C₁₂H₁₃NO₄S in P-1 by r2SCAN+rVV10 → mean Bader charge on carbon atoms 0.20 e, mean Bader charge on hydrogen atoms 0.12 e, mean Bader charge on oxygen atoms -1.28 e, mean Bader charge on nitrogen atoms -1.32 e, mean Bader charge on sulfur atoms 2.59 e
NaYO₂(10-14) surface in R-3m by DFT-r2SCAN → surface ionization potential (IP) 4.62 eV
CoPt2Al4 in R-3m, +2.4% biaxial strain in the (0001) plane, other dimensions held by DFT-HSE06 → mean density of states in a window of roughly ±0.2 eV centred on EF 0.138 states/eV per atom, energy difference ΔE with respect to the unstrained lattice 20.43 meV/atom, average in-plane stress (σxx + σyy)/2 (tensile > 0) 8.866 GPa
SbOF₃ in Imma, recoil-free γ-ray resonance absorption by antimony-121 by r2SCAN+rVV10 → Sb Mössbauer shift δ (w.r.t. InSb) 7.67 mm/s, Mössbauer quadrupole coupling of antimony -16.43 mm/s, principal EFG component Vzz at the Sb site 37.5 ×10²¹ V/m², EFG asymmetry parameter η at the Sb site 0.38
Y2Co2In in Immm by DFT-r2SCAN → ρλ along the worst axis 18.8 ×10⁻¹⁶ Ω m², spin polarization P of the electric current 30 %
Y₂PtSe₄ in P2₁/c by r2SCAN+rVV10 → calculated direct gap Eg^dir 1.11 eV
NiRhAl₂ in R3m, at the lattice parameters of NiAgAl₂ by DFT-HSE06 → frequency of the lowest Γ-point optical mode (negative values denote imaginary frequencies) 62.33 cm⁻¹
amorphous Ge38As31Se31 by r2SCAN+rVV10 (remark: a learned potential made the glass) → harmonic lattice specific heat CV at 500 K 0.324 kJ/(kg K), harmonic lattice specific heat CV at 600 K 0.326 kJ/(kg K)
amorphous B53C40Si7 at 2.475 g/cm³ by r2SCAN with HSE06's shift (remark: a learned potential made the glass; this method failed a lab check: refractive index) → refractive index at 633 nm 3.138
Ta₂NbMo₂ in C2/m by DFT-r2SCAN → E_form -0.13 eV atom⁻¹
amorphous SiNH (atomic ratio Si:N:H = 30:20:50, 1.970 g/cm3) by r2SCAN+rVV10 (remark: a learned potential made the glass) → pressure (p) 4.0 GPa
NbTe2 in P63/mmc by DFT-HSE06 → magnitude of the largest Nb magnetic moment within atomic spheres 0.63 μ_B
K3Br2ClF6 in C2/m by HISS → energy relative to the composition-weighted average of KClF₂ and KBrF₂ in their R-3m forms 0.774 meV/atom
Hf₂Ti₃Bi in Fmmm by DFT-r2SCAN → E_form -0.05 eV atom⁻¹
ZnTa₂O₆ in Pbcn by DFT-HSE06 → calculated direct gap Eg^dir 4.78 eV, mass density 8.50 g/cm^3, decomposition energy (negative if stable) -5 meV/atom [expt.: band gap 4.36 eV]
KPbBiCl₆ in P-31c by r2SCAN+rVV10 → 3p orbital population per K atom (occupied states) 6.0, occupied K 3p band center relative to the valence band maximum -11.64 eV, 6s orbital population per Pb atom (occupied states) 2.0, occupied Pb 6s band center relative to the valence band maximum -5.71 eV, 6p orbital population per Pb atom (occupied states) 1.2, 6s orbital population per Bi atom (occupied states) 2.0